Formula	Space group	Method	Result
monoclinic CoSn3(PO4)4	Pm	r²SCAN+U	distance to the next valence band of its spin 0.39 eV
triclinic C26H22N4O6	P-1	r²SCAN+rVV10	mean Bader charge (C) 0.29 e; mean Bader charge (H) 0.23 e; mean Bader charge (O) -1.22 e; mean Bader charge (N) -1.32 e